crystal	symmetry	theory	remark	net magnetic moment [μB per formula unit]
NiP2O6	C2/m	vdW-DF	another spin order may be lower	2.00
monoclinic Rb<sub>2</sub>PtF<sub>8</sub>	C2/m	r2SCAN	-	0.00